We ran r²SCAN on silver pyrosilicate (Ag6Si2O7) (C2/m, monoclinic) and found that its net magnetic moment is 0.00 μB per atom.
We ran r²SCAN on the Ti-Ru-Ag compound Ti3Ru2Ag2 (I4/mmm, tetragonal) and found that its net magnetic moment is 0.00 μB per atom.
We ran r²SCAN+U on CuCr4O12 (copper chromium oxide) (C2, monoclinic) and found that its net magnetic moment is 0.06 μB per atom.
We ran r²SCAN+U+rVV10 on CoAuF6 (P-1) and found that its net magnetic moment is 0.00 μB per atom.
We ran MS0 on V5S4Se6 (P3m1, trigonal) (in the Sn5S4Se6 lattice) and found that its net magnetic moment is 0.39 μB per atom.
We ran r²SCAN+rVV10 on Ta2Ni4Ir3Se (tantalum nickel iridium selenide) (Immm, orthorhombic) and found that its net magnetic moment is 0.00 μB per atom.
We ran r²SCAN on Ti3Mn2N (titanium manganese nitride) (R32, rhombohedral) and found that its net magnetic moment is 0.00 μB per atom.
When ScCrTe2 (scandium chromium telluride) (P-3m1, trigonal) is calculated with r²SCAN, the net magnetic moment is 0.00 μB per atom.
We ran r²SCAN on the Rh-Pt-Sn compound RhPt9Sn2 (P4/mmm, tetragonal) and found that its net magnetic moment is 0.26 μB per atom.
We ran r²SCAN on Pd5BiSe2 (palladium bismuth selenide) (I4/mmm, tetragonal) and found that its net magnetic moment is 0.00 μB per atom.
We ran r²SCAN on VWO4 (Pbcn) (remark: the magnetic order is undecided) and found that its net magnetic moment is 0.00 μB per atom.
When K3Y2PaTe6 (potassium yttrium protactinium telluride) (C2/m, monoclinic) is calculated with r²SCAN+rVV10, the net magnetic moment is 0.16 μB per atom.
When K2NaAs (potassium sodium arsenide) (P63/mmc, hexagonal) is calculated with HSE, the net magnetic moment is 0.00 μB per atom.
We ran r²SCAN+rVV10 on the Ta-Cr-Ti-Mn compound Ta2CrTiMn2 (C2/m, monoclinic) (remark: doubtful) and found that its net magnetic moment is 0.31 μB per atom.
When the Co-Ni-Al compound CoNi4Al5 (P4/mmm, tetragonal) is calculated with r²SCAN, the net magnetic moment is 0.06 μB per atom.
We ran r²SCAN on Mg2ZnBeTe4 (magnesium zinc beryllium telluride) (I-4, tetragonal) and found that its net magnetic moment is 0.00 μB per atom.